Formula	Symmetry	Functional	Total magnetic moment per formula unit [μB]
CuAu-I ordered InGaAs2	P-4m2	DFT-r2SCAN	0.00